Task: estimate the SevenNet-0 (machine-learned potential) result for sphalerite-type cadmium(II) telluride.
Answer: conventional cell volume 291.4 Å³ and number of atoms in the cell 8

Task: estimate the DFT-HSE06 result for Al4As4SeZn in R3m.
Answer: volume of the conventional unit cell (hexagonal axes) 690.3 Å³ and number of formula units Z 3